First-principles data

## half-Heusler HfNiSn in F-43m
DFT (r2SCAN) results
B_0: 138 GPa

## LiCaAl3N4 in I41/a
DFT (r2SCAN) results
B_0: 133 GPa

## Fe2Ni3 in R-3m
DFT (r2SCAN) results
B_0: 195 GPa

## C13H10N2O4 in P-1
r2SCAN+rVV10 results
B_0: 13 GPa

## selenium monosulfide (SeS) in P212121
r2SCAN+rVV10 results
B_0: 13 GPa

## Ba2LaInTe4 in P2/m
r2SCAN+rVV10 results
B_0: 34 GPa

## ordered Sn0.5Si2.5N4 in F-43m
DFT-PBEsol results
B_0: 275 GPa

## Hf2Ni2Pd in P4/mbm
DFT (r2SCAN) results
B_0: 173 GPa

## ZrCoIrAl in F-43m
DFT (r2SCAN) results
B_0: 188 GPa

## MgCd4S2Te3 in R3m
MACE-MPA-0 (machine-learned potential) results
B_0: 39 GPa

## TiMo2CN2 in P3m1
PET-OMat-S (machine-learned potential) results
B_0: 302 GPa

## Ca2GeN in Cmcm
DFT (r2SCAN) results
B_0: 60 GPa

## Zn2GeVP4 in I-4
SevenNet-0 (machine-learned potential) results
B_0: 65 GPa

## Ni2Pt3Au in P4/mmm
DFT (r2SCAN) results
B_0: 219 GPa

## VPd2Pt8 in C2/m
DFT (r2SCAN) results
B_0: 243 GPa

## ZrCo4Sn6 in I-42m
DFT (r2SCAN) results
B_0: 118 GPa

## ν-DyBO3 in P-1
DFT (r2SCAN) results
B_0: 113 GPa

## V3Ru3Ir2 in Pmmm
DFT (r2SCAN) results
B_0: 292 GPa

## Hf3Fe2Rh in P4/mmm
DFT (r2SCAN) results
B_0: 167 GPa

## Ag3Zn in P63/mmc
DFT (r2SCAN) results
B_0: 105 GPa

## Dy3YN4 in P63/mmc
DFT (r2SCAN) results
B_0: 141 GPa

## Hf3Mn2In3 in P-62m
DFT (r2SCAN) results
B_0: 94 GPa

## Cs2KB6O10Br in Cm
DFT (r2SCAN) results
B_0: 68 GPa

## CuZr2S4 in Fd-3m
DFT (r2SCAN) results
B_0: 95 GPa

## Fe2Al in P-3m1
DFT (r2SCAN) results
B_0: 155 GPa

## CdZnGe2As4 in I-4
DFT (r2SCAN) results
B_0: 65 GPa

## LuYTl6 in P4/mmm
PET-OMAD-S (machine-learned potential) results
B_0: 51 GPa

## Ga2AsTe in P63/mmc
MACE-MPA-0 (machine-learned potential) results
B_0: 58 GPa

## Ta2S in P4/nmm
r2SCAN+rVV10 results
B_0: 105 GPa

## HfTiMn2Ir2Al2 in P-4m2
DFT (r2SCAN) results
B_0: 164 GPa

## cobalt diantimonide (CoSb2) in Pnnm
DFT (r2SCAN) results
B_0: 107 GPa

## GdPt2Sn in P63/mmc
DFT (r2SCAN) results
B_0: 137 GPa